crystal; functional; remark; CBM of AlGaO3 relative to 4H-SiC [eV]
amorphous AlGaO3 on 4H-SiC; r²SCAN with hybrid band edges; "a learned potential made the glass; this method failed a lab check: barrier for electrons"; -0.086